| compound | space group | theory | remark | result |
|---|---|---|---|---|
| cubic perovskite potassium zinc fluoride | - | DFT (PBEsol) | - | unit cell volume 66.84 Å³; number of formula units Z 1 |
| NaZrS2 | R-3m | r2SCAN+SOC | - | unit cell volume (hexagonal axes) 237.7 Å³; number of formula units Z 3; volume per atom 19.81 Å³ |
| FeMnSSe | R3m | MACE-MPA-0 (machine-learned potential) | - | unit cell volume (hexagonal axes) 209.6 Å³; number of atoms in the cell 12 |
| aluminum tantalate (AlTaO4) | P2/c | CHGNet 0.3.0 (machine-learned potential) | - | unit cell volume 124.0 Å³; number of atoms in the cell 12; volume per atom 10.34 Å³ |
| Ti2InN MAX phase | - | DFT (r2SCAN) | - | unit cell volume 114.5 Å³; number of atoms in the cell 8 |
| CsK3Au2BiSb | Pm | DFT (r2SCAN) | - | unit cell volume (Z = 1) 296.5 Å³; volume per atom 37.07 Å³ |
| Pb2MgZn7Sn2O8 | P1 | r2SCAN+rVV10 | - | unit cell volume 308.4 Å³; number of formula units Z 1 |
| Ba2CaOsO6 | I4/m | DFT (r2SCAN) | not the ground state | unit cell volume 294.8 Å³; number of formula units Z 2; volume per atom 14.74 Å³ |
| CaGaSn | P63/mmc | DFT (r2SCAN) | - | unit cell volume 307.0 Å³; number of atoms in the cell 12 |
| MgCdGa4O8 | R3m | GFN1-xTB (tight binding) | - | unit cell volume (hexagonal axes) 476.9 Å³; number of formula units Z 3; volume per atom 11.36 Å³ |
| In2GeS | I-42d | DFT (PBEsol) | - | unit cell volume (16 atoms) 440.1 Å³ |
| HFeO2 | Pmn21 | DFT (LDA) | - | unit cell volume (Z = 2) 53.14 Å³ |
| Hf4Bi3Sb5 | Fmm2 | PET-MAD-S 1.6 (machine-learned potential) | - | unit cell volume (48 atoms) 1210 Å³ |
| Zr4Pt2Pd2Al3Ga | Imm2 | DFT (r2SCAN) | - | unit cell volume (24 atoms) 413.1 Å³ |
| Ga3N2As | P3m1 | DFT (PBE) | - | unit cell volume (Z = 1) 93.37 Å³; volume per atom 15.56 Å³ |
| V3ZnN | Cmcm | DFT (r2SCAN) | - | unit cell volume 235.0 Å³; number of formula units Z 4 |